Computed values

Formula; Space group; System; Functional; Remark; E_vac − EF [eV]
Au5Cu; -; film with its surfaces parallel to the (010) planes, film thickness ca. 8 Å, Miller–Bravais indices {11-20} in the hexagonal parent, Li substitution at the outermost Au positions; DFT (PBEsol); -; 2.96
La2Ni2Ag(010) surface; Cmmm, no. 65; spin-unpolarized; r2SCAN meta-GGA; -; 3.49
SmPdP(11-20) surface; P63/mmc, no. 194; 6.2 Å thick; DFT (PBEsol); -; 3.91
Mg2Sc3Ni2(110) surface; Cmmm, no. 65; 10.8 Å thick; r2SCAN meta-GGA; doubtful; 3.64